Simulation summary

DFT-r2SCAN run on Ni4IrCu (C2/m) finished: μ0M = 0.57 T, spin polarization of the density of states at the Fermi level = -61 %
r²SCAN+U run on Ba4LaMn3O12 (R-3m) finished: μ0M = 0.33 T, spin polarization of the density of states at the Fermi level = 74 %
r²SCAN+U run on ZnMn3(P2O7)2 (P21/c) finished: μ0M = 0.23 T
r²SCAN+U run on HgCrMoF6 (P-31c) finished: μ0M = 0.36 T
DFT-r2SCAN run on ScNi3Si2 (C2/m) finished: μ0M = 0.034 T, spin polarization of the density of states at the Fermi level = 5 %
r²SCAN+U run on Rb3UCl6 (P21/c) finished: μ0M = 0.097 T
DFT-r2SCAN run on Zr2MoAl3 (R-3m) finished: μ0M = 0.037 T, spin polarization of the density of states at the Fermi level = -9 %
DFT-r2SCAN run on Mg2Ni5AlB2 (P4/mbm) finished: μ0M = 0.039 T, spin polarization of the density of states at the Fermi level = 4 %
r²SCAN+U run on NaMgFeF6 (P321) finished: μ0M = 0.53 T
r²SCAN+U run on Sr3NiInO6 (C2/c) finished: μ0M = 0.078 T
r²SCAN+U run on Ni7(PO4)6 (P-1) finished: μ0M = 0.30 T, spin polarization of the density of states at the Fermi level = 100 %
DFT-r2SCAN run on Co2NiPdAl4 (R-3m) finished: μ0M = 0.29 T, spin polarization of the density of states at the Fermi level = 40 %
DFT-r2SCAN run on Ti4NbGa3 (I4/mcm) finished: μ0M = 0.24 T, spin polarization of the density of states at the Fermi level = 1 %
DFT-r2SCAN run on Fe5Ni2Pt (I4/mmm) finished: μ0M = 1.97 T, spin polarization of the density of states at the Fermi level = -54 %
DFT-r2SCAN run on SrCo4Zn8 (I4/mmm) finished: μ0M = 0.34 T, spin polarization of the density of states at the Fermi level = 7 %
DFT-r2SCAN run on Y7Au3 (P63mc) finished: μ0M = 0.087 T, spin polarization of the density of states at the Fermi level = -1 %
r²SCAN+rVV10 run on Ce4C2Br5 (Immm) finished: μ0M = 0.18 T, spin polarization of the density of states at the Fermi level = 34 %
DFT-r2SCAN run on FeRh12B6 (Im-3) finished: μ0M = 0.41 T, spin polarization of the density of states at the Fermi level = -26 %
r²SCAN+rVV10 run on FrAgUSe3 (Cmcm) finished: μ0M = 0.13 T
r²SCAN+rVV10 run on AgCu2Cl6 (P-1) finished: μ0M = 0.18 T
DFT-r2SCAN run on Co3Si (I4/mcm) finished: μ0M = 0.26 T, spin polarization of the density of states at the Fermi level = -46 %
DFT-r2SCAN run on NiAsS (Pmn21) finished: μ0M = 0.16 T, spin polarization of the density of states at the Fermi level = -30 %
DFT-r2SCAN run on Rh4Pt4In (I4/mmm) finished: μ0M = 0.079 T, spin polarization of the density of states at the Fermi level = -13 %
DFT-r2SCAN run on LaNi4Rh (Cmmm) finished: μ0M = 0.29 T, spin polarization of the density of states at the Fermi level = -51 %
DFT-r2SCAN run on Zr6Co5Ru (Cmmm) finished: μ0M = 0.30 T, spin polarization of the density of states at the Fermi level = 59 %
DFT-r2SCAN run on Mn3Fe2Ge3 (P63/mcm) finished: μ0M = 1.55 T, spin polarization of the density of states at the Fermi level = -34 %
r²SCAN+rVV10 run on TlCu(CO3)(OH) (P63/m) finished: μ0M = 0.11 T
r²SCAN+rVV10 run on Na3NpTi2Te6 (C2/m) finished: μ0M = 0.20 T, spin polarization of the density of states at the Fermi level = 100 %
r²SCAN+U run on K2GaNpCl6 (R3) finished: μ0M = 0.14 T
DFT-r2SCAN run on TiCuSn4 (P4/mcc) finished: μ0M = 0.11 T, spin polarization of the density of states at the Fermi level = -8 %
DFT-r2SCAN run on MgMnCu4In2 (P4/mmm) finished: μ0M = 0.39 T, spin polarization of the density of states at the Fermi level = -7 %
DFT-r2SCAN run on K2BiCu3F12 (R-3m) finished: μ0M = 0.18 T, spin polarization of the density of states at the Fermi level = -100 %